{"formula": "tin(IV) oxide", "sg": "I-4, tetragonal", "xc": "GGA-PBEsol", "unit cell volume [Å³]": 572.7, "number of formula units Z": 8, "volume per atom [Å³]": 23.86}